When amorphous Sn-In-Si-O (cation ratio Sn:In:Si = 80:14:6) is calculated with r2SCAN+rVV10 (remark: a learned potential made the glass), the mean Born effective charge (BEC) on indium atoms is 3.39 e, the mean Born effective charge (BEC) on oxygen atoms is -2.05 e, the mean Born effective charge (BEC) on silicon atoms is 3.45 e and the mean Born effective charge (BEC) on tin atoms is 4.08 e. We ran DFT (r2SCAN) on Hg₂Cd₂S₃Se (P3m1, #156) (remark: without LO-TO splitting) and found that its maximum zone-center phonon frequency (no LO-TO splitting) is 285 cm-1.